{"formula": "Cs₂ZrF₆", "sg": "P3̄m1, no. 164", "case": "interstitial hydrogen atom", "xc": "r²SCAN with HSE06 band edges", "transition level above valence band (+1/-1) [eV]": 6.20, "transition level below conduction band (+1/-1) [eV]": 3.02}
{"formula": "Ca₄Nb₂O₉", "sg": "P2₁/c, no. 14", "case": "chlorine substituting for oxygen, Wyckoff 4e, x = 0.17, y = 0.17, z = 0.55", "xc": "r²SCAN with HSE06 band edges", "remark": "further charges may be stable", "transition level above valence band (+1/0) [eV]": 4.29}
{"formula": "half-Heusler ScPtSb", "sg": "F4̄3m, no. 216", "case": "oxygen substituting for antimony", "xc": "r²SCAN with HSE06 band edges", "transition level above valence band (0/-1) [eV]": 0.02, "transition level below conduction band (0/-1) [eV]": 0.92, "transition level above valence band (-1/-2) [eV]": 0.41, "transition level below conduction band (-1/-2) [eV]": 0.52, "transition level above valence band (-2/-3) [eV]": 0.64, "transition level below conduction band (-2/-3) [eV]": 0.30}
{"formula": "MgAl2O4", "sg": "Cmcm", "case": "Tm on Mg's site", "xc": "r²SCAN with HSE06 band edges", "remark": "further charges may be stable; 4f levels left out", "transition level above valence band (+1/0) [eV]": 6.76, "transition level below conduction band (+1/0) [eV]": 0.36}
{"formula": "monoclinic ZrO2", "sg": "P21/c", "case": "C on O's site next to Nb on Zr's site", "xc": "HSE", "transition level above valence band (+3/-1) [eV]": 2.72, "transition level below conduction band (+3/-1) [eV]": 2.49, "transition level above valence band (-1/-2) [eV]": 4.80, "transition level below conduction band (-1/-2) [eV]": 0.41}
{"formula": "KTP-type KGeO(PO₄)", "case": "fluorine substituting for oxygen, site 4a: 0.23 0.55 0.69", "xc": "r²SCAN with HSE06 band edges", "transition level above valence band (+1/-1) [eV]": 4.33, "transition level below conduction band (+1/-1) [eV]": 1.31}
{"formula": "non-crystalline silicon-nitrogen (42.9 at.% Si and 57.1 at.% N)", "case": "manganese substituting for silicon, arithmetic mean over sites", "xc": "HSE", "remark": "this method failed its lab check in oxides; a learned potential made the glass", "transition level above valence band (+1/0) [eV]": 0.27, "transition level below conduction band (+1/0) [eV]": 3.94, "transition level above valence band (0/-1) [eV]": 1.12, "transition level below conduction band (0/-1) [eV]": 3.09, "transition level above valence band (-1/-2) [eV]": 2.40, "transition level below conduction band (-1/-2) [eV]": 1.81}
{"formula": "Ta₄Co₅As₅", "sg": "I4̄, no. 82", "case": "interstitial hydrogen atom", "xc": "r²SCAN with HSE06 band edges", "transition level above valence band (+1/-1) [eV]": 1.63, "transition level below conduction band (+1/-1) [eV]": 0.26}
{"formula": "V₂Te₂O₉", "sg": "P2₁/c, no. 14", "case": "interstitial vanadium", "xc": "HSE", "remark": "further charges may be stable", "transition level above valence band (+5/+4) [eV]": 1.28, "transition level below conduction band (+5/+4) [eV]": 1.95, "transition level above valence band (+4/+2) [eV]": 1.40, "transition level below conduction band (+4/+2) [eV]": 1.83, "transition level above valence band (+2/+1) [eV]": 1.82, "transition level below conduction band (+2/+1) [eV]": 1.41}
{"formula": "GaN", "case": "complex of phosphorus substituting for nitrogen and iron substituting for gallium", "xc": "r²SCAN", "transition level above valence band (+1/0) [eV]": 0.75, "transition level above valence band (0/-1) [eV]": 2.28}
{"formula": "ZnO", "case": "complex of a zinc vacancy defect and tin substituting for zinc", "xc": "r²SCAN", "transition level above valence band (+1/0) [eV]": -0.02}
{"formula": "Ba₂YAlSe₅", "sg": "P1̄, no. 2", "case": "aluminum antisite on the yttrium site", "xc": "DD-RSH-CAM", "remark": "further charges may be stable", "transition level above valence band (+2/0) [eV]": 0.39, "transition level below conduction band (+2/0) [eV]": 2.64}